We ran r²SCAN on La4PaNb10Al20 (space group I4/m, No. 87) and found that its volume of the conventional unit cell is 1345 Å³ and its number of formula units Z is 2.
When Cu2InScO4 (space group P-3m1, No. 164) is calculated with MACE-MPA-0 (machine-learned potential), the volume of the conventional unit cell (8 atoms) is 109.9 Å³.
We ran GGA-PBEsol on Ba3BeN2O (space group P4/mmm, No. 123) and found that its volume of the conventional unit cell is 141.5 Å³ and its number of atoms in the cell is 7.
When Rb3Ta2AsS11 (space group Cc) is calculated with GGA-PBEsol, the volume of the conventional unit cell is 1752 Å³ and the number of formula units Z is 4.